r2SCAN+rVV10 with HSE06 band edges run on pyrite-type magnesium ditelluride [Pa-3, No. 205], I substituting for Te finished: zero-phonon energy for hole capture at a centre of charge -1 = 1.16 eV, Franck–Condon shift for hole capture at charge -1 = 0.27 eV, mean phonon energy E_ph for capture of a hole by the -1 charge state = 19 meV, lower-bound Huang-Rhys factor for capture of a hole by the defect with charge -1 = 14.8, ΔE_b (classical, nonradiative hole capture, q = -1) = 0.71 eV, luminescence band maximum for radiative capture of a hole by the defect with charge -1 = 0.88 eV